Calculated properties

- monoclinic praseodymium scandium borate, at 300 K: DFT (r2SCAN) upper cut-off frequency enclosing 50% of the integrated spectral thermal conductivity κ(ω) 90 1/cm, upper cut-off frequency enclosing 90% of the integrated spectral thermal conductivity κ(ω) 266 1/cm